DFT results

formula  symmetry  case  method  remark  result
BaBi2SnS6  R3  -  r2SCAN and r2SCAN+rVV10  -  largest electro-optic tensor element rij 11.2 pm/V; maximum electro-optic figure of merit n³r 325 pm/V; largest n³r divided by the dielectric constant along the field 8.21 pm/V
Suzuki phase Na6CdCl8  -  O incorporated on the Cl sublattice (O_Cl), site 24e at 0.24 0 0  r2SCAN with HSE06 band edges  -  no. of unpaired electrons for defect charge +2 1; no. of unpaired electrons for defect charge +1 0.00; no. of unpaired electrons for defect charge 0 1; no. of unpaired electrons for defect charge -1 0.00
C18H8B2N4O4  P-1  -  HSE06  -  computed bandgap 1.08 eV
V12RhPt3  Pmmm  -  r²SCAN  -  number of 3d electrons per vanadium atom in filled states 3.9; EF-referenced center of mass of the occupied V 3d partial DOS -1.87 eV; number of 4d electrons per rhodium atom in filled states 8.2; EF-referenced center of mass of the occupied Rh 4d partial DOS -3.75 eV; number of 5d electrons per platinum atom in filled states 8.7; EF-referenced center of mass of the occupied Pt 5d partial DOS -4.93 eV
Na2BeB2O5  C2/c  holes in the valence band  r2SCAN with spin–orbit coupling  The holes are so heavy that they may hop rather than move in bands, which the calculation assumes  thermopower at 900 K for a doping level of 1e+18 cm⁻³ 883 uV/K; thermopower at 900 K for a doping level of 1e+19 cm⁻³ 685 uV/K; thermopower at 900 K for a doping level of 1e+20 cm⁻³ 486 uV/K; thermopower at 900 K for a doping level of 1e+21 cm⁻³ 288 uV/K
stillwellite-type BaBPO5  -  n-type carriers  r2SCAN with spin–orbit coupling  -  peak relaxation-time-normalized power factor at room temperature 2.9 ×10¹⁰ W/(m K² s); peak relaxation-time-normalized power factor at 600 K 7.9 ×10¹⁰ W/(m K² s); peak relaxation-time-normalized power factor at 900 K 13 ×10¹⁰ W/(m K² s)
SrHfTeO6  P-31c  at 300 K  r²SCAN  -  median phonon group velocity (heat-carrying modes, κ_max direction) 2.1 km/s; median lifetime of phonons carrying heat along the best-conducting direction 12 ps
Hf4ZrN4  I4/m  Ti incorporated on the Hf sublattice (Ti_Hf), 1 in 16  r²SCAN  -  average DOS within approximately ±0.4 eV of the Fermi level 0.375 states/eV per atom
Cd4ZnSeTe4  I-4m2  -2.25% biaxial strain in the (001) plane, other dimensions held  PBEsol  -  lowest Γ-point phonon frequency excluding acoustic modes (imaginary reported as negative) 25.03 cm-1
SrCrO(AsO4)  C2/c  -  HSE06  -  largest unsigned sphere-projected magnetic moment among chromium sites 2.32 μB
AgCuGa2O4  P-6m2  -  GW (G0W0 from r2SCAN)  -  QP weight at the VBM 0.69; Z(CBM) 0.78
HfTi4Zn5  P4/mmm  -  r²SCAN  -  main component Vzz of the EFG tensor at Hf 0.64 ×10²¹ V/m²; asymmetry parameter η of the Hf EFG tensor 0.06; Hf quadrupolar coupling magnitude 52.2 MHz; highest pure quadrupole resonance frequency of hafnium 11.2 MHz
MgCd2Se3  P3m1  -  PBEsol+D3  -  CBM effective mass 0.10 m0
perovskite LaInO3  -  Cl incorporated on the O sublattice (Cl_O), site 4c at 0.46 0.25 0.61, in the growth that favours it most  r2SCAN with HSE06 band edges  -  defect formation energy of the +1 charge state for EF at the valence band edge -0.37 eV; defect formation energy of the 0 charge state for EF at the valence band edge 3.93 eV; defect formation energy of the -1 charge state for EF at the valence band edge 8.68 eV
(100) NbMn4P2 surface  P4_2/mnm  6.7 Å film  PBEsol  doubtful  workfunction 4.11 eV
Cs2Gd6N2Te7  C2/m  at 300 K  r2SCAN+rVV10  -  median phonon group velocity (heat-carrying modes, κ_max direction) 1.1 km/s; median lifetime of phonons carrying heat along the best-conducting direction 7.2 ps
Bi2MgSe4  R-3m  -  HSE06 with spin–orbit coupling  -  Seebeck coefficient S (undoped, DOS scattering, 300 K) -623 uV/K; Seebeck coefficient S (undoped, DOS scattering, 600 K) -352 uV/K; Seebeck coefficient S (undoped, DOS scattering, 900 K) -248 uV/K
BaWO4-II  -  -  r²SCAN  -  shortest W–O distance 1.76 Å; shortest Ba–O distance 2.57 Å
Zn3SeTe2  Pmm2  Bi incorporated on the Te sublattice (Bi_Te) (site 2 of 3), 1 in 8  HSE06  -  computed largest gap near EF 0.847 eV; computed ε(lowest unoccupied) − ε(highest occupied) 0.000 eV
benitoite-type BaSnSi3O9  -  at 600 K  r²SCAN  -  lattice component of thermal conductivity (κl) 1.9 W/m-K; isotopically pure lattice thermal conductivity 1.9 W/m-K; κ_lat (grain size 100 nm) 1.6 W/m-K; thermal diffusivity α (lattice only) 0.74 mm²/s; isochoric volumetric heat capacity 2.58 MJ/(m³ K); Cv-weighted anharmonic phonon linewidth as % of frequency 3.7
BaRhIn3Sn  Pmma  -  r²SCAN  -  computed bandgap 0.00 eV
Ga2TeSe2  I4_1md  F incorporated on the Se sublattice (F_Se), in the growth that favours it most  r2SCAN+rVV10 with HSE06 band edges  -  midgap formation energy 1.49 eV
Eu2ScSbO6  Fm-3m  -  r²SCAN  -  VB effective density of states at room temperature 5.5e+21 cm⁻³; energy separation to the next valence band of the same spin 0.00 eV
K2Y3BO4N2  R-3m  -  r2SCAN0  -  formation energy from the elements -2.55 eV atom⁻¹